Computed values

When A15 V₃Co is calculated with r²SCAN, the zero-point lattice expansion ΔV/V is 0.38 % of volume, the V(300 K) is 12.38 A^3/atom, the density at room temperature is 7.10 g cm⁻³, the static-lattice bulk modulus is 227 GPa, the bulk modulus (0 K) is 224 GPa and the bulk modulus (300 K) is 221 GPa.
We ran r²SCAN on Y5Si3 in P63/mcm and found that its zero-point lattice expansion ΔV/V is 0.37 % of volume, its V(300 K) is 24.99 A^3/atom, its density at room temperature is 4.39 g cm⁻³, its static-lattice bulk modulus is 74 GPa, its bulk modulus (0 K) is 73 GPa and its bulk modulus (300 K) is 72 GPa. When it is measured, the density is 4.56 g/cm³ (X-ray).